When Na2 Nb1 O6 U1 in P4mm is calculated with HSE06, the computed smallest valence-to-conduction band separation at the same k-point is 3.61 eV.
We ran HSE06 on Rb2 Sb2 Se6 Sn1 in P-3 and found that its computed smallest valence-to-conduction band separation at the same k-point is 1.67 eV, its computed band gap including spin-orbit coupling is 1.31 eV and its computed minimum direct band gap with spin-orbit coupling is 1.65 eV.
We ran r2SCANh on Ba1 O13 Ti6 in C2/m and found that its computed smallest valence-to-conduction band separation at the same k-point is 4.26 eV, its computed band gap including spin-orbit coupling is 4.17 eV, its ρ_calc is 4.05 g/cm3 and its signed distance to the hull of all other phases (positive above) is 52 meV atom⁻¹.
When B1 Ba1 F2 Ga1 O3 in P63/m is calculated with HSE06, the computed smallest valence-to-conduction band separation at the same k-point is 7.55 eV and the computed band gap including spin-orbit coupling is 7.17 eV.
When Al2 Ni1 O4 in Cm is calculated with r2SCAN+U, the computed smallest valence-to-conduction band separation at the same k-point is 2.87 eV.
We ran HSE06 on B2 Mg1 O7 U1 in Pbcm and found that its computed smallest valence-to-conduction band separation at the same k-point is 4.38 eV, its computed band gap including spin-orbit coupling is 4.06 eV and its computed minimum direct band gap with spin-orbit coupling is 4.07 eV.
When Cu1 Mg1 O2 in I41/amd is calculated with HSE06, the computed smallest valence-to-conduction band separation at the same k-point is 3.93 eV.
We ran r2SCAN0 on B6 Na3 O13 V1 in P212121 (structure relaxed at the r²SCAN level) and found that its computed smallest valence-to-conduction band separation at the same k-point is 6.22 eV.